At the r2SCAN+U level, Ni2K3F10 in Pmmm, #47 (remark: the magnetic order is undecided) shows a largest local moment of 0.78 μ_B, a J_s of 0.05 T, a magnitude of the spin polarization at the Fermi level of 100 % and a magnetic energy difference ΔE = E_other − E_FM (lowest-energy other order) of 0.0 meV per magnetic atom.
At the vdW-DF-C09 level, an isolated sheet of indium(II) sulfide (InS) in P6_3/mmc, #194 (2 layers) shows a cleavage energy of 0.4 J/m2.